r2SCAN gives Cu2 Mg1 O4 [I41/amd, no. 141] a volume of the conventional unit cell of 314.7 Å³ and a number of formula units Z of 4.